Co-terminated CoSi(111) with a Sn(100) overlayer
functional: r2SCAN+rVV10
interfacial work of separation: 1.91 J m⁻²
adhesion energy W_ad (capped at twice the metal's surface energy): 1.19 J m⁻²
contact angle θ: 0 deg
film–substrate separation: 1.58 Å